Simulation summary

[HSE06 with spin–orbit coupling] CsOH (Pnma, no. 62), p-type carriers: Seebeck coefficient at 300 K (doping 1e+18 per cm³) = 808 μV/K, Seebeck coefficient at 300 K (doping 1e+19 per cm³) = 609 μV/K, Seebeck coefficient at 300 K (doping 1e+20 per cm³) = 412 μV/K, Seebeck coefficient at 300 K (doping 1e+21 per cm³) = 224 μV/K